Calculated properties

[DFT (r2SCAN)] Y4C7 (P2_1/c): E_f = -0.45 eV atom⁻¹
[r²SCAN+rVV10] C14H14N4O2 (P21/c): E_f = -0.16 eV atom⁻¹
[r²SCAN+rVV10] Hf0.857W0.143Se2 (P-3m1), random solid solution: E_f = -1.35 eV atom⁻¹
[DFT (PBEsol)] Al2Cu3Ag2 (C2/m): E_f = -0.13 eV atom⁻¹
[RPBE] Bi2Mg2Ca (P-3m1): E_f = -0.54 eV atom⁻¹
[DFT (r2SCAN)] UIrGe (Pnma): E_f = -0.76 eV atom⁻¹
[DFT (r2SCAN)] HfLa2CaO6 (P2_1/c): E_f = -3.69 eV atom⁻¹
[DFT (r2SCAN)] Al3AgMn2 (P4/mmm): E_f = -0.23 eV atom⁻¹